{"compound": "Ra₂AsI", "space_group": "R-3m", "method": "GGA-PBEsol", "remark": "doubtful", "hole mass (harmonic mean over directions) [m_e]": 1.120}
{"compound": "BaSc₂HfO₆", "space_group": "R3", "method": "r²SCAN", "remark": "doubtful", "hole mass (harmonic mean over directions) [m_e]": 3.184}
{"compound": "Cd₃Zn₃Se₅Te", "space_group": "P3m1", "system": "ε_biax = +1.6% in the (0001) plane", "method": "MS-PBEl", "hole mass (harmonic mean over directions) [m_e]": 0.289, "energy relative to the unstrained cell [meV/atom]": 3.037, "mean in-plane stress, positive in tension [GPa]": 1.185}
{"compound": "K₆AgAuO₂", "space_group": "P-6m2", "method": "mTASK", "remark": "doubtful", "hole mass (harmonic mean over directions) [m_e]": 6.251}
{"compound": "Ti2Pt2PbSi", "space_group": "P-4m2", "method": "mTASK", "hole mass (harmonic mean over directions) [m_e]": 0.595}
{"compound": "C₂N₂O₆S₂", "space_group": "C2/c", "system": "pressure: 4.5 GPa", "method": "r2SCAN+D3(BJ)", "remark": "doubtful", "hole mass (harmonic mean over directions) [m_e]": 5.197}
{"compound": "AgGa₂S₃Br", "space_group": "Cm", "method": "HSE06", "remark": "doubtful", "hole mass (harmonic mean over directions) [m_e]": 1.166}
{"compound": "InGa₃AlN₅", "space_group": "R3m", "method": "GGA-PBEsol", "hole mass (harmonic mean over directions) [m_e]": 0.488}
{"compound": "CaAl₂S₄", "space_group": "I422", "system": "uniaxial strain ε = +1.6% along [100]", "method": "HSEsol", "remark": "doubtful", "hole mass (harmonic mean over directions) [m_e]": 1.041}
{"compound": "AlGaTeSe₄", "space_group": "I-4", "method": "GGA-PBEsol", "hole mass (harmonic mean over directions) [m_e]": 0.874, "shear modulus (Hill average) [GPa]": 21.68, "Young's modulus (Hill average) [GPa]": 49.81, "highest zone-centre vibration of the computed cell [cm⁻¹]": 371.4, "energy of mixing from Al2TeSe4 and Ga2TeSe4 in the I4/m structure [meV/atom]": 1.313, "Poisson's ratio (Hill average)": 0.149}
{"compound": "MgCdZn₅Se₇", "space_group": "R3m", "method": "GGA-PBEsol", "hole mass (harmonic mean over directions) [m_e]": 0.356}
{"compound": "ScSiGeTaO₈", "space_group": "I-4m2", "system": "+2.4% biaxial strain parallel to (001), zero out-of-plane strain", "method": "r2SCAN+rVV10", "hole mass (harmonic mean over directions) [m_e]": 2.723}